DFT results

## hexagonal Nb₂ZnC (space group P6₃/mmc, #194)
r2SCAN meta-GGA results
permittivity at 633 nm (ε1): 1.4
permittivity at 633 nm (ε2): 24

## tetragonal Ni₂Pd₄CuAg (space group P4/mmm, #123), double counting: fixed, bands: pbesol, kelvin: 600
PBEsol+DMFT at 600 K with a fixed double counting, paramagnetic results
paramagnet's gap by DMFT: 0.0 eV
paramagnet's largest lasting local moment along one axis by DMFT: 0.70 μB
largest instantaneous local moment along one axis by DMFT: 1.07 μB

## PtGe/InAlP₂(001) interface
r2SCAN with HSE06 band edges results
remark: this method failed a lab check: a barrier's change between two contacts on one III–V crystal; this method failed a lab check: a barrier's change between two nitrides or other such compounds on Si or Ge
electron barrier: 1.33 eV
hole barrier: 0.90 eV

## cubic Nb₂Mn₂₁C₆ (space group Fm-3m, #225)
r2SCAN meta-GGA results
field gradient Vzz (Nb): 1.57 ×10²¹ V/m²
field gradient's asymmetry (Nb): 0.88
quadrupole coupling size (Nb): 12.1 MHz
highest NQR line (Nb): 1.89 MHz
field gradient Vzz (C): 0.53 ×10²¹ V/m²
field gradient's asymmetry (C): 0.14

## Fm-3m VN(100) on P-6m2 WC(10-10), fit 2
r2SCAN+rVV10 results
work of separation: 2.64 J/m²
shortest distance across: 1.97 Å
contact potential: -1.69 eV

## RbLuNiO3 (space group Cmcm)
r2SCAN+U results
hole mass (along c): 1.5 m_e
hole mass (along a): 6.8 m_e
hole mass (along b): 7.5 m_e

## monoclinic Mg₃Te₂Se (space group Cc, #9), I substituting for Te (ITe), Wyckoff 4a (0.39, 0.25, 0.64), at the chemical potential limit that most favors the defect
r2SCAN+rVV10 with HSE06 band edges results
formation energy with Fermi level in mid gap: -0.04 eV

## Cr5O12 (space group R-3), (01-12) surface, on: cation
r2SCAN+U results
adsorption energy of H2O on a metal or metalloid ion: -1.48 eV
adsorption energy of NH3 on a metal or metalloid ion: -1.87 eV
adsorption energy of H2O on a metal or metalloid ion less that of NH3: 0.39 eV